We ran r2SCAN meta-GGA on Nb2SbAu9 in P-3m1 (remark: doubtful: two programs disagree under PBEsol) and found that its near-Fermi-level density of states (DOS, window half-width ≈ 0.4 eV) is 0.821 states/eV per atom.
We ran r2SCAN+rVV10 on amorphous (ZrO2)0.444(HfO2)0.321(Nb2O5)0.142(Y2O3)0.093 (remark: a learned potential made the glass) and found that its mean Born charge of Hf is 5.06 e, its mean Born charge of Nb is 5.78 e, its mean Born charge of O is -2.54 e, its mean Born charge of Y is 4.11 e and its mean Born charge of Zr is 5.28 e.
We ran PET-OMat-S (machine-learned potential) on SnGeSe4 in P-42c and found that its Hill shear modulus is 9.27 GPa, its VRH Young's modulus is 24.01 GPa, its elastic constant C11 is 31.67 GPa, its elastic constant C12 is 5.76 GPa, its elastic constant C13 is 19.29 GPa and its elastic constant C33 is 32.72 GPa.
When Sc2Ni4SiGeC2 in Amm2 is calculated with GGA-PBEsol, the cell volume per atom is 12.3 Å³/atom.
We ran MACE-MPA-0 (machine-learned potential) on antiperovskite Mn4N in Pm-3m (at 6 GPa) and found that its lowest zone-center optical phonon frequency (negative if imaginary) is 132.5 1/cm.
We ran r2SCAN meta-GGA on a (100)-oriented Mg4P6N12Se surface in I-43m (terminated by half a layer of P over 2 Mg, from the bulk band edges) and found that its surface ionization potential is 6.35 eV.
We ran r2SCAN meta-GGA on Sc10Ge3Sb3 in P-62m and found that its size of the Sb NMR quadrupolar coupling C_Q is 138 MHz and its highest zero-field quadrupole resonance frequency of the Sb nuclei is 41.2 MHz.
When CaPd2PGe in I4mm is calculated with MACE-MPA-0 (machine-learned potential), the lowest zone-center optical phonon frequency (negative if imaginary) is 69.01 1/cm.